Calculated properties

## Sc2TeSe2 (space group Immm)
r²SCAN + SOC results
remark: The undoped crystal's own electrons and holes change the coefficient by 10 μV/K or more up to 10¹⁸ per cm³ at 900 K, and the second set's often at heavier doping and lower temperature too. Those values hang on the gap, and on giving electrons and holes the same relaxation time. r2SCAN usually makes a gap too narrow. HSE06 gives these bands a gap of 1.16 eV
undoped Seebeck coefficient (600 K): 190 μV/K
undoped Seebeck coefficient (900 K): 92 μV/K

## rhombohedral ordered Hg0.5Cd0.5Te0.5Se0.5 (space group R3m, rhombohedral), electron carriers
r²SCAN + SOC results
remark: The undoped crystal's own electrons and holes change the coefficient by 10 μV/K or more up to 10¹⁸ per cm³ at 300 K, up to 10¹⁹ at 600 K and up to 10¹⁹ at 900 K, and the second set's often at heavier doping and lower temperature too. Those values hang on the overlap, and on giving electrons and holes the same relaxation time. r2SCAN can close a real gap. HSE06 gives these bands a gap of 0.10 eV
highest power factor over relaxation time (300 K): 0.84 ×10¹⁰ W/(m K² s)
highest power factor over relaxation time (600 K): 2.4 ×10¹⁰ W/(m K² s)
highest power factor over relaxation time (900 K): 4.9 ×10¹⁰ W/(m K² s)